Computed values

According to MACE-MPA-0 (machine-learned potential), Pd₃Rh (space group Pm3̄m) has an alloy formation energy referenced to the Fm3̄m phases of palladium and rhodium of 72.24 meV atom⁻¹.